Q: What does r²SCAN+rVV10 give for Rb4Au2AsP (Amm2)?
A: The energy above the convex hull is 0.0 meV/atom, the cohesive energy (E_coh) is 2.76 eV/atom, the mass density is 5.63 g/cm³ and the formation energy with SOC is -0.567 eV/atom.